Computed values

[PBEsol] Sn4As3 (space group R-3m): conventional cell volume (hexagonal axes) = 518.0 Å³, number of atoms in the cell = 21
[r2SCAN] MgZr₄Pd (space group P4/mmm): conventional cell volume (6 atoms) = 129.4 Å³, volume per atom = 21.56 Å³
[PET-OMAD-S (machine-learned potential)] NaGeSb (space group P6₃mc): conventional cell volume (6 atoms) = 163.9 Å³, volume per atom = 27.31 Å³
[MACE-MPA-0 (machine-learned potential)] Pd₁₀Au₂In₃Bi (space group Pmmm): conventional cell volume = 275.5 Å³, number of formula units Z = 1
[PBEsol] Zr₃MnPd₄ (space group P4/mmm): conventional cell volume = 131.8 Å³, number of atoms in the cell = 8
[SevenNet-0 (machine-learned potential)] Zr₃SiO₈ (space group R3̄m): conventional cell volume (hexagonal axes, Z = 3) = 387.7 Å³
[LDA] CaRh₃Ga₂ (space group P6/mmm): conventional cell volume = 98.15 Å³, number of atoms in the cell = 6
[LDA] Cs₂SnF₆ (space group P3̄m1): conventional cell volume (9 atoms) = 155.8 Å³